Calculated properties

SrGaScS4 (P4/nbm) by r2SCAN0 -> cell volume 347.5 Å³, number of formula units Z 2
GeMg2S4 (I-42m) by r2SCAN+rVV10 -> cell volume (14 atoms) 330.9 Å³
PbCdI4 (P4/mmm) by DFT (PBE) -> cell volume 238.4 Å³, number of formula units Z 1
Ag2O4PbZn (I-4) by HSE06 hybrid DFT -> cell volume (Z = 2) 253.0 Å³
SbSeI (Pnma) by r2SCAN+D4 -> cell volume 390.0 Å³, number of formula units Z 4
GeIO2Sb (I4mm) by revTPSS -> cell volume (Z = 2) 187.8 Å³
Al3Ge (Fm-3m) by r2SCAN+rVV10 -> cell volume 268.7 Å³, number of formula units Z 4
In2GaAlN4 (R3m) by r2SCAN meta-GGA -> cell volume (hexagonal axes) 316.4 Å³, number of formula units Z 3
InSe (Pnnm) by r2SCAN+rVV10 -> cell volume 210.5 Å³, number of atoms in the cell 8
CNb2O (R-3m) by SevenNet-l3i5 (machine-learned potential) -> cell volume (hexagonal axes) 139.0 Å³, number of atoms in the cell 12
Ta2Ni3Rh3 (Pmmm) by r2SCAN meta-GGA -> cell volume (8 atoms) 106.3 Å³
GeHfO4 (I-4m2) by PET-MAD-S 1.6 (machine-learned potential) -> cell volume (12 atoms) 147.1 Å³
BaTe9Zr8 (P-6m2) by r2SCAN meta-GGA -> cell volume 462.6 Å³, number of atoms in the cell 18
AsIO2Pb (Cmcm) by r2SCAN meta-GGA -> cell volume 422.3 Å³, number of formula units Z 4
GaPSr (P3m1) by optB86b-vdW -> cell volume 72.79 Å³, number of formula units Z 1
Ba6SbB3S12 (P21/c) by r2SCAN meta-GGA -> cell volume (88 atoms) 2292 Å³, volume per atom 26.04 Å³
SrRh2O6 (P-31m) by HSE06 hybrid DFT (remark: doubtful) -> cell volume (Z = 1) 123.6 Å³
GaO2Rb (P-62c) by r2SCAN meta-GGA -> cell volume (Z = 6) 497.8 Å³
NiH3 (Pm-3m) by MACE-MPA-0 (machine-learned potential) -> cell volume 18.60 Å³, number of atoms in the cell 4, volume per atom 4.649 Å³
NaGeNS (Pmn21) by r2SCAN+rVV10 -> cell volume 130.2 Å³, number of atoms in the cell 8
GaGeSc (Cmcm) by DFT (PBEsol) -> cell volume (Z = 4) 212.1 Å³
ZrS3 (Cmcm) by r2SCAN+rVV10 -> cell volume (16 atoms) 341.1 Å³, volume per atom 21.32 Å³
senarmontite (O3Sb2) by r2SCAN meta-GGA -> cell volume 1442 Å³, number of formula units Z 16
FeO3Si (Pbca) by HSE06+D3 (remark: D3 may have made this false) -> cell volume 863.2 Å³, number of formula units Z 16, volume per atom 10.79 Å³